DFT results

PBEsol gives CaPtBi in F-43m, cubic a magnetic moment of 0.00 μB per atom.

r2SCAN+rVV10 predicts that CuC4N3 in R-3c has a magnetic moment of 0.00 μB per atom.

r2SCAN predicts that K₄BaO₃ in Cm, monoclinic has a magnetic moment of 0.00 μB per atom.

r2SCAN predicts that AgSb2 in Pa-3 has a magnetic moment of 0.00 μB per atom.

r2SCAN gives LaMgPb in I4/mmm, tetragonal a magnetic moment of 0.00 μB per atom.

r2SCAN+rVV10 gives Th₂VN₃ in Immm, orthorhombic a magnetic moment of 0.00 μB per atom.

r2SCAN predicts that LiMnN₂ in P6₃/mmc, hexagonal has a magnetic moment of 0.00 μB per atom.

PBE gives Ta₂HSe₄ in R3m, rhombohedral a magnetic moment of 0.00 μB per atom.

r2SCAN gives Ba₄As₂Te in Fd-3m, cubic a magnetic moment of 0.00 μB per atom.

PBEsol predicts that CaNiN in P4₂/mmc, tetragonal has a magnetic moment of 0.00 μB per atom.

r2SCAN+rVV10 predicts that LiMnAuTe₂ in P3m1, trigonal has a magnetic moment of 0.00 μB per atom.

HSE06 predicts that KAgZnF4 in I4mm has a magnetic moment of 0.00 μB per atom.